Calculated properties

With r2SCAN0, we obtain for BaV2O6·H2O (#19) (geometry optimized with r2SCAN) a calculated energy gap of 5.77 eV. With DFT (r2SCAN), we obtain for intermetallic LaAgGa (#187) a 5d-projected electron count per La site in the occupied bands of 2.1, a DOS-weighted average of E − E_F over occupied La 5d states of -2.30 eV, a 4f-projected electron count per La site in the occupied bands of 0.2, a DOS-weighted average of E − E_F over occupied La 4f states of -1.47 eV, a 4d-projected electron count per Ag site in the occupied bands of 9.7 and a DOS-weighted average of E − E_F over occupied Ag 4d states of -5.25 eV.